Computed values

When rhombohedral Ba$_{2}$GaRh$_{2}$ in R$\bar{3}$m, #166 is calculated with r²SCAN+rVV10, the plasma energy is 2.26 eV, the square root of the mean-square Fermi velocity is 4.39 ×10⁵ m/s, the interconnect figure of merit ρλ is 45.8 ×10⁻¹⁶ Ω m², the min. plasma freq. is 1.48 eV, the maximum Drude plasma frequency is 2.56 eV and the product of resistivity and electron mean free path along the most favourable axis is 36.7 ×10⁻¹⁶ Ω m².
When NiCuSn2 in P21/m is calculated with r2SCAN, the plasma energy is 6.04 eV, the square root of the mean-square Fermi velocity is 8.26 ×10⁵ m/s, the interconnect figure of merit ρλ is 11.6 ×10⁻¹⁶ Ω m², the min. plasma freq. is 5.04 eV, the maximum Drude plasma frequency is 6.56 eV and the product of resistivity and electron mean free path along the most favourable axis is 10.1 ×10⁻¹⁶ Ω m².
We ran r2SCAN on triclinic P$_{2}$Pd$_{4}$Pt$_{3}$ in P$\bar{1}$, #2 and found that its plasma energy is 3.05 eV, its square root of the mean-square Fermi velocity is 3.51 ×10⁵ m/s, its interconnect figure of merit ρλ is 20.5 ×10⁻¹⁶ Ω m², its min. plasma freq. is 2.79 eV, its maximum Drude plasma frequency is 3.29 eV and its product of resistivity and electron mean free path along the most favourable axis is 18.7 ×10⁻¹⁶ Ω m².
When Ca2Ir4PtB4 in Fmmm is calculated with r2SCAN, the plasma energy is 2.21 eV, the square root of the mean-square Fermi velocity is 5.55 ×10⁵ m/s, the interconnect figure of merit ρλ is 59.6 ×10⁻¹⁶ Ω m², the min. plasma freq. is 1.59 eV, the maximum Drude plasma frequency is 2.66 eV and the product of resistivity and electron mean free path along the most favourable axis is 45.5 ×10⁻¹⁶ Ω m².
When monoclinic CrPd$_{8}$Pt$_{2}$ in C2/m, #12 is calculated with r2SCAN, the plasma energy is 4.41 eV, the square root of the mean-square Fermi velocity is 2.79 ×10⁵ m/s, the interconnect figure of merit ρλ is 8.88 ×10⁻¹⁶ Ω m², the min. plasma freq. is 4.29 eV, the maximum Drude plasma frequency is 4.59 eV and the product of resistivity and electron mean free path along the most favourable axis is 8.38 ×10⁻¹⁶ Ω m².
We ran r2SCAN on BaPdZn3 in Cmcm and found that its plasma energy is 3.75 eV, its square root of the mean-square Fermi velocity is 5.59 ×10⁵ m/s, its interconnect figure of merit ρλ is 20.9 ×10⁻¹⁶ Ω m², its min. plasma freq. is 2.98 eV, its maximum Drude plasma frequency is 4.21 eV and its product of resistivity and electron mean free path along the most favourable axis is 17.3 ×10⁻¹⁶ Ω m².
When Tl2SnTeSe in P21/m is calculated with r²SCAN+rVV10, the plasma energy is 0.77 eV, the square root of the mean-square Fermi velocity is 4.08 ×10⁵ m/s, the interconnect figure of merit ρλ is 363 ×10⁻¹⁶ Ω m², the min. plasma freq. is 0.68 eV, the maximum Drude plasma frequency is 0.83 eV and the product of resistivity and electron mean free path along the most favourable axis is 310 ×10⁻¹⁶ Ω m².
When rhombohedral Pd$_{2}$RhRu in R3m, #160 is calculated with r2SCAN, the plasma energy is 6.19 eV, the square root of the mean-square Fermi velocity is 3.72 ×10⁵ m/s, the interconnect figure of merit ρλ is 5.75 ×10⁻¹⁶ Ω m², the min. plasma freq. is 5.59 eV, the maximum Drude plasma frequency is 6.48 eV and the product of resistivity and electron mean free path along the most favourable axis is 5.35 ×10⁻¹⁶ Ω m².
When orthorhombic PdTiV$_{2}$ in Ama2, #40 is calculated with r2SCAN, the plasma energy is 1.74 eV, the square root of the mean-square Fermi velocity is 1.40 ×10⁵ m/s, the interconnect figure of merit ρλ is 25.3 ×10⁻¹⁶ Ω m², the min. plasma freq. is 1.57 eV, the maximum Drude plasma frequency is 1.84 eV and the product of resistivity and electron mean free path along the most favourable axis is 22.4 ×10⁻¹⁶ Ω m².
When La2CdSi2 in P4/mbm is calculated with r2SCAN, the plasma energy is 2.45 eV, the square root of the mean-square Fermi velocity is 3.74 ×10⁵ m/s, the interconnect figure of merit ρλ is 32.7 ×10⁻¹⁶ Ω m², the min. plasma freq. is 2.43 eV, the maximum Drude plasma frequency is 2.47 eV and the product of resistivity and electron mean free path along the most favourable axis is 29.1 ×10⁻¹⁶ Ω m².
We ran r2SCAN on orthorhombic NiPd$_{3}$Sb$_{2}$ in Cmc2$_{1}$, #36 and found that its plasma energy is 3.23 eV, its square root of the mean-square Fermi velocity is 5.05 ×10⁵ m/s, its interconnect figure of merit ρλ is 25.2 ×10⁻¹⁶ Ω m², its min. plasma freq. is 3.14 eV, its maximum Drude plasma frequency is 3.40 eV and its product of resistivity and electron mean free path along the most favourable axis is 24.5 ×10⁻¹⁶ Ω m².
We ran r2SCAN on orthorhombic CuIr$_{6}$Rh$_{5}$ in Immm, #71 and found that its plasma energy is 4.59 eV, its square root of the mean-square Fermi velocity is 3.05 ×10⁵ m/s, its interconnect figure of merit ρλ is 8.02 ×10⁻¹⁶ Ω m², its min. plasma freq. is 4.16 eV, its maximum Drude plasma frequency is 4.80 eV and its product of resistivity and electron mean free path along the most favourable axis is 7.50 ×10⁻¹⁶ Ω m².